First-principles data

compound, space group, functional, remark, magnetic moment per formula unit [μB]
Os3Ge, Pm-3m, MVS, another spin order may be lower, 3.36
FeRhPdMn, I-4m2, LDA (VWN), -, 0.08
Ni6PtFe, Fm-3m, revPBE, another spin order may be lower, 7.12
LaPd2Cd3, P6/mmm, DFT-r2SCAN, -, 0.00
SmSeO3Cl, Pnma, DFT-r2SCAN, other calculations of this phase find no net moment, 5.00
Pd14AgSn, P4/mmm, DFT-r2SCAN, -, 0.00
chalcopyrite SnZnAs2, -, rev-vdW-DF2, -, 0.00
La2Pd2Al, Immm, DFT-r2SCAN, -, 0.00